Task: estimate the r2SCAN+DMFT at 600 K, paramagnetic result for orthorhombic BiCu$_{3}$O$_{6}$ (space group Cmmm, #65).
Answer: largest DMFT instantaneous local moment m$_{inst}$ along the spin quantisation axis 0.93 Bohr magnetons, largest PM-state long-lived site magnetic moment along one axis calculated with DMFT 0.41 Bohr magnetons and energy gap from paramagnetic DMFT 0.0 eV